Compound; Space group; Case; Theory; Remark; Result
barium copper manganese selenide BaCuMnSe₃; Cmcm, orthorhombic; -; HSE; -; maximum atom-resolved spin moment 4.310 μ_B
cesium iron oxide Cs₃FeO₄; I4/mmm, tetragonal; -; PBEsol+SOC; -; "maximum atom-resolved spin moment 2.883 μ_B; maximum on-site orbital magnetic moment (absolute value) 0.003 μ_B"
thortveitite-type Lu₂Si₂O₇; -; point defect Cr_Si, substituted fraction x = 1/6; GGA-PBEsol; doubtful: two programs disagree under PBEsol; maximum atom-resolved spin moment 1.536 μ_B
europium lutetium tantalum oxide Eu₂LuTaO₆; Fm-3m, cubic; -; PBE+U; -; maximum atom-resolved spin moment 6.740 μ_B
C₄H₁₂Cl₂CoN₂₀; P4nc, tetragonal; -; DD-RSH-CAM; -; maximum atom-resolved spin moment 0.933 μ_B
Rb3CrTe4; I-43m; -1.5% biaxial strain in the (001) plane, other dimensions held; HSE; -; maximum atom-resolved spin moment 2.923 μ_B
sodium barium iron nitride NaBa₂Fe₂N₃; C2/c, monoclinic; -; r²SCAN; -; maximum atom-resolved spin moment 2.748 μ_B
CrRuIrGa intermetallic; R3m, rhombohedral; -; r²SCAN; -; maximum atom-resolved spin moment 2.413 μ_B
strontium iron copper oxide Sr₂FeCuO₄; C2/m, monoclinic; -; r2SCAN+rVV10; -; maximum atom-resolved spin moment 2.549 μ_B
palladium copper bromide PdCuBr₆; C2/m, monoclinic; -; HSE06+D3(BJ); -; maximum atom-resolved spin moment 0.564 μ_B
Ba₃Fe₃Si₂TaO₁₄; P321, trigonal; -; BEEF-vdW; not the ground state; maximum atom-resolved spin moment 3.921 μ_B
CuNaAsO₄; I-4, tetragonal; -; HSE; -; maximum atom-resolved spin moment 0.795 μ_B